{"formula": "AgGaS2 (silver thiogallate)", "sg": "Pmn21", "observed": "AgGaS2 (I-42d): refractive index = 2.34 (single crystal, at 5300 nm, along c, 293 K); AgGaS2 (tetragonal (-42m), I-42d): refractive index = 2.553 (at 633 nm, in the basal plane)", "xc": "r2SCAN shifted to the HSE06 gap", "refractive index at 589 nm (along a)": 2.67, "refractive index at 589 nm (along b)": 2.95, "refractive index at 589 nm (along c)": 2.91}
{"formula": "C5H16NO5P", "sg": "P-1", "xc": "r2SCAN+rVV10 shifted to the HSE06 gap", "refractive index at 589 nm (at 15° from b)": 1.54, "refractive index at 589 nm (at 34° from a)": 1.55, "refractive index at 589 nm (at 44° from c)": 1.56}
{"formula": "Ti7Sn3O20", "sg": "Cmmm", "xc": "r2SCAN shifted to the HSE06 gap", "refractive index at 589 nm (along a)": 2.30, "refractive index at 589 nm (along b)": 2.33, "refractive index at 589 nm (along c)": 2.46}
{"formula": "LuAlO3", "sg": "P63/mmc", "observed": "LuAlO3 (Pnma): refractive index = 1.94 (single crystal, at 365 nm, Ce-activated), refractive index = 1.94 (298 K, Ce-activated)", "xc": "r2SCAN shifted to the HSE06 gap", "refractive index at 589 nm (across c)": 1.90, "refractive index at 589 nm (along c)": 1.85}
{"formula": "Gd3MnAlS7", "sg": "P63", "xc": "r2SCAN shifted to the HSE06 gap", "refractive index at 589 nm (across c)": 2.61, "refractive index at 589 nm (along c)": 2.65}
{"formula": "C4H6FO6Tb", "sg": "C2/m", "xc": "r2SCAN+rVV10 shifted to the HSE06 gap", "refractive index at 589 nm (at 54° from c)": 1.52, "refractive index at 589 nm (at 25° from a)": 1.67, "refractive index at 589 nm (along b)": 1.67}
{"formula": "Tl2PbCrCl6", "sg": "P-1", "xc": "r2SCAN+U+rVV10 shifted to the HSE06 gap", "refractive index at 589 nm (at 30° from b)": 2.00, "refractive index at 589 nm (at 24° from a)": 2.02, "refractive index at 589 nm (at 54° from c)": 2.07}
{"formula": "C16H10I2O2", "sg": "C2/c", "xc": "r2SCAN+rVV10 shifted to the HSE06 gap", "refractive index at 589 nm (along b)": 1.92, "refractive index at 589 nm (at 16° from c)": 1.92, "refractive index at 589 nm (at 18° from a)": 2.04}
{"formula": "KMnTeO6", "sg": "P312", "xc": "r2SCAN shifted to the HSE06 gap", "refractive index at 589 nm (across c)": 2.25, "refractive index at 589 nm (along c)": 2.27}
{"formula": "Sr2BiAlS5", "sg": "Cmc21", "xc": "r2SCAN shifted to the HSE06 gap", "refractive index at 589 nm (along a)": 2.69, "refractive index at 589 nm (along b)": 2.62, "refractive index at 589 nm (along c)": 2.62}
{"formula": "SrMg3(P2O7)2", "sg": "P21/c", "xc": "r2SCAN shifted to the HSE06 gap", "refractive index at 589 nm (at 37° from a)": 1.61, "refractive index at 589 nm (along b)": 1.62, "refractive index at 589 nm (at 15° from c)": 1.63}
{"formula": "CaC2", "sg": "Immm", "observed": "CaC2 (phase not stated): refractive index = 1.75 (at 589 nm, tetragonal form)", "xc": "r2SCAN shifted to the HSE06 gap", "refractive index at 589 nm (along a)": 1.84, "refractive index at 589 nm (along b)": 2.24, "refractive index at 589 nm (along c)": 1.90}
{"formula": "In2S3 (indium(III) sulfide)", "sg": "Cm", "observed": "In2S3 (γ, P-3m1): refractive index = 2.84 (300 K, Sb-doped)", "xc": "r2SCAN+rVV10 shifted to the HSE06 gap", "refractive index at 589 nm (along a)": 2.83, "refractive index at 589 nm (along b)": 2.87, "refractive index at 589 nm (perpendicular to the ab plane)": 3.02}